Calculated properties

Formula; Symmetry; System; Method; Average outward breathing displacement of the defect's nearest neighbours [Å]; Maximum host-atom displacement [Å]
intermetallic Nb14VPt; P4/mmm, #123; point defect v_Nb⁰ (site 3 of 5), 32-atom simulation cell; r2SCAN; -0.104; 0.106
magnesium cadmium zinc telluride (MgCd2Zn3Te6); Pmm2, #25; point defect V_Zn⁰ (site 3 of 3), 24-atom simulation cell; r2SCAN; -0.088; 0.129
intermetallic Ca3Au2Ga7; C2/m, #12; point defect Ga_Au⁰, 36-atom simulation cell; r2SCAN; 0.022; 0.114
AlIn3As3Sb; Pmm2, #25; point defect V_Sb⁰, 32-atom simulation cell; r2SCAN; -0.109; 0.623
intermetallic LaZnAl; Imm2, #44; point defect Zn_La⁰ (site 1 of 2), 24-atom simulation cell; r2SCAN; -0.064; 0.179
Hf2Pt9Pd; P4/mmm; neutral Pd-on-Hf antisite, 24-atom cell; r2SCAN; 0.002; 0.078
intermetallic Ta5Mo4Fe; P4/mmm, #123; point defect Ta_Fe⁰, 40-atom simulation cell; r2SCAN; 0.052; 0.052
barium scandium tantalum oxide (Ba2ScTaO6); Amm2, #38; point defect Sc_Ba⁰, 30-atom simulation cell; r2SCAN; -0.063; 0.363
intermetallic Ca2Zn7Al; P-4m2, #115; point defect V_Zn⁰ (site 3 of 5), 30-atom simulation cell; r2SCAN; -0.012; 0.094
intermetallic Fe2Pd3Ni3; Pmmm, #47; point defect Ni_Pd⁰ (next to 4 Fe, 6 Ni and 2 Pd), 32-atom simulation cell; PBEsol; -0.050; 0.062
intermetallic Rh4PtAl5; P4/mmm, #123; point defect V_Al⁰ (site 2 of 3), 40-atom simulation cell; r2SCAN; -0.033; 0.113
intermetallic Au5Ag2Cu; C2/m, #12; point defect V_Cu⁰, 32-atom simulation cell; r2SCAN; -0.010; 0.027
Hg4CdAs2I4; P21, #4; point defect V_Hg⁰ (site 4 of 4), 44-atom simulation cell; PBEsol; -0.397; 0.804
scandium indium aluminum nitride (Sc3InAl3N7); Cm, #8; point defect V_N⁰ (site 1 of 7), 42-atom simulation cell; r2SCAN; 0.053; 0.286
MgZn3Sn2O8; C2/m; neutral O vacancy (next to 1 Mg, 2 Sn and 1 Zn), 28-atom cell; r2SCAN; 0.036; 0.225
Ca2ZrPd9; P4/mmm; neutral Zr-on-Ca antisite, 24-atom cell; r2SCAN; -0.054; 0.089
BeB2C2; Pmmn, #59; point defect Be_B⁰ (site 3 of 3), 40-atom simulation cell; r2SCAN; 0.094; 0.127